Calculated properties

Task: estimate the DFT (r2SCAN) result for α-thorium dicarbide.
Answer: formation energy from the elements -0.39 eV atom⁻¹
When ThC2 (C2/c) is measured, the formation enthalpy is -117.2 kJ/mol (monoclinic, 298 K).

Task: estimate the DFT (r2SCAN) result for Y6Rh2Bi (Immm, no. 71).
Answer: DOS at the Fermi level 0.72 per eV per atom

Task: estimate the the study of adsorption in HSE06+D4 (starting from r2SCAN's structures) result for a (0 0 1)-oriented Nb4N5 surface (P-4m2, no. 115).
Answer: ΔE_H* (HSE06+D4) -1.53 eV

Q: What does r2SCAN+rVV10 give for C11H10BrN3O (P-1, no. 2)?
A: The Pugh's ductility index (B/G) is 2.47, the longitudinal wave speed cL is 3.45 km/s, the transverse sound velocity is 1.77 km/s, the average sound velocity is 1.98 km/s, the ΘD is 274 K and the glass limit of κ_lat is 0.84 W m⁻¹ K⁻¹.

Q: What does PET-OMat-S (machine-learned potential) give for TaMn5 (Cmmm, no. 65)?
A: The modulus of rigidity (Hill average) is 76.63 GPa, the aggregate Young's modulus Y (VRH) is 197.1 GPa, the maximum phonon frequency at Γ (simulation cell) is 274.3 cm^-1, the Poisson's ratio (Voigt–Reuss–Hill average) is 0.286, the polycrystalline longitudinal sound velocity is 5.022 km/s and the transverse sound velocity vt of the polycrystalline aggregate is 2.748 km/s.

Q: What does DFT (r2SCAN) give for Y4Rh2IrCu (P4/mmm, no. 123)?
A: The bare Drude plasma energy is 4.75 eV, the lowest principal unscreened plasma frequency is 4.19 eV, the lowest plasmon energy is 10.53 eV, the −Re(ε)/Im(ε) at a wavelength of 633 nm is 0.53, the solar absorptivity of the opaque material is 39 % and the daylight transmittance of a 10 nm film is 45 %.

Task: estimate the DFT (r2SCAN) result for Ba6Ga3O (P21) (remark: metallic, and in good metals electrons carry most of the heat).
Answer: Pugh's ductility index (B/G) 2.25, longitudinal wave speed cL 2.42 km/s, transverse sound velocity 1.28 km/s, average sound velocity 1.43 km/s, ΘD 126 K and glass limit of κ_lat 0.24 W m⁻¹ K⁻¹

Task: estimate the DFT (r2SCAN) result for PdPt3Ga4 (R3, no. 146).
Answer: ⟨V_Bader⟩(Pd) 16.2 Å^3, ⟨V_Bader⟩(Pt) 19.0 Å^3 and ⟨V_Bader⟩(Ga) 11.4 Å^3

Q: What does DFT (r2SCAN) give for TiCoPdZn (P4mm, no. 99)?
A: The Js is 0.21 T and the degree of spin polarisation at the Fermi energy is 44 %.

Q: What does DFT (r2SCAN) give for pyrochlore holmium pyrogermanate (remark: 4f moments left out)?
A: The magnetic moment is 0.00 μ_B/atom.

Task: estimate the Boltzmann equation in the hybrid HSE06 result for Si3P4 (C2/m) (temperature: 300).
Answer: average lattice thermal conductivity at 300 K from the Boltzmann transport equation (HSE06) 25.60 W m⁻¹ K⁻¹, HSE06 lattice thermal conductivity along the least conductive direction at 300 K 1.57 W m⁻¹ K⁻¹, κL,max/κL,min (HSE06, 300 K) 35.6, HSE06 average phonon linewidth-to-frequency ratio at 300 K 0.4 % and off-diagonal share of the lattice thermal conductivity at 300 K in an HSE06 BTE calculation 0.70 %

Task: estimate the rev-vdW-DF2 result for AsS2 (P21, no. 4).
Answer: modulus of rigidity (Hill average) 14.18 GPa, aggregate Young's modulus Y (VRH) 34.28 GPa and Poisson's ratio (Voigt–Reuss–Hill average) 0.208